compound & symmetry & theory & total spin moment per formula unit [μB] \\
\hline
PdS2O7 & I4/m & vdW-DF-cx & 0.00 \\
YInO2 & Cm & r²SCAN & 0.00 \\
CoNiGeO$_4$ & C2/m, No. 12 & PBE+U & 0.00 \\
Hg$_{36}$O$_{35}$(O$_3$) & C2, No. 5 & HSE06 & 0.00 \\